According to hybrid DFT (HSE06), CaPt2Sn (space group P4/mmm) has a conventional cell volume (Z = 1) of 76.20 Å³ and a volume per atom of 19.05 Å³.
According to DFT (PBEsol), KGe2H3O5 (space group P1) has a conventional cell volume of 161.4 Å³, a number of atoms in the cell of 11 and a volume per atom of 14.67 Å³.
According to hybrid DFT (HSE06), GaCuSTe (space group I212121) has a conventional cell volume (16 atoms) of 369.3 Å³ and a volume per atom of 23.08 Å³.
At the DFT (PBE) level, SrBaGe2O6 (space group P4/mmm) shows a conventional cell volume of 123.3 Å³ and a number of formula units Z of 1.
At the DFT (PBE) level, B2 CuSc (space group Pm-3m) shows a conventional cell volume (Z = 1) of 34.59 Å³.
According to SevenNet-l3i5 (machine-learned potential), TaCr2Mo8 (space group C2/m) has a conventional cell volume of 338.4 Å³ and a number of formula units Z of 2.
At the DFT (r2SCAN) level, Ti4Nb2CdB10S2 (space group P-6m2) shows a conventional cell volume of 208.6 Å³ and a number of atoms in the cell of 19.
At the r²SCAN+rVV10 level, Na3Se2S (space group P-62m) shows a conventional cell volume (Z = 2) of 290.9 Å³.